Calculated properties

We ran r²SCAN shifted to the HSE06 gap on Cu7PSe6 (space group Pna21) and found that its n_a(589 nm) is 3.64, its refractive index at 589 nm for light polarized along b is 3.61 and its refractive index n_c at 589 nm is 3.62.